{"compound": "Co2B", "space_group": "C2/m, monoclinic", "method": "r2SCAN", "cell volume (12 atoms) [Å³]": 105.2}
{"compound": "LiHg2TlTe2Se2", "space_group": "C2, monoclinic", "method": "GAM", "cell volume V (16 atoms) [Å³]": 557.4}
{"compound": "cubic AlN", "space_group": "F-43m, cubic", "method": "r2SCAN", "cell volume V (8 atoms) [Å³]": 83.29, "volume per atom [Å³]": 10.41}
{"compound": "FrNa2Ag3Sb2", "space_group": "R-3m", "method": "r2SCAN", "remark": "doubtful: it relaxed to a cell whose proportions differ from the given one's by over 8%", "cell volume V (hexagonal axes) [Å³]": 765.9, "number of formula units Z": 3}
{"compound": "K2CuAuBr6", "space_group": "I4/mmm, tetragonal", "method": "r²SCAN+rVV10", "unit cell volume [Å³]": 591.6, "number of formula units Z": 2, "volume per atom [Å³]": 29.58}
{"compound": "ScFe2O4", "space_group": "I41/a, tetragonal", "method": "PBE+U", "unit cell volume (Z = 4) [Å³]": 303.5}
{"compound": "In2AlN2P", "space_group": "Cm", "method": "SevenNet-0+D3(BJ) (machine-learned potential)", "volume of the conventional unit cell [Å³]": 406.2, "number of formula units Z": 4}
{"compound": "Zn6IrPt", "space_group": "P4/mmm, tetragonal", "method": "SevenNet-l3i5 (machine-learned potential)", "unit cell volume [Å³]": 114.8, "number of formula units Z": 1}